r2SCAN gives La3Mn4Si4 in I-43m, no. 217 a size of the Mn NMR quadrupolar coupling CQ of 29.9 MHz, a highest pure quadrupole resonance frequency of manganese of 8.96 MHz, an electric field gradient (EFG) Vzz at silicon nuclei of -2.25 ×10²¹ V/m² and an electric field gradient asymmetry η at the silicon nucleus of 0.00. r²SCAN+U gives Ba2MgFeO6 in Fm-3m, no. 225 a bulk elastic modulus of 126 GPa. PBEsol gives K2SrZn2S4 in C2/m a bulk elastic modulus of 25 GPa. r2SCAN gives Sr2NiAu in Amm2, no. 38 a Bader volume averaged over Sr sites of 21.9 Å^3, a Bader volume averaged over Ni sites of 30.1 Å^3 and a Bader volume averaged over Au sites of 36.8 Å^3.